Computed values

Calculations on ZnBe6C2N2 (R-3m) with r²SCAN yield a cell volume V (hexagonal axes) of 236.6 Å³ and a number of atoms in the cell of 33.
With vdW-DF2, we obtain for ordered Sn0.75Ge0.25O2 (C2/m) a volume of the unit cell (24 atoms) of 311.1 Å³ and a volume per atom of 12.96 Å³.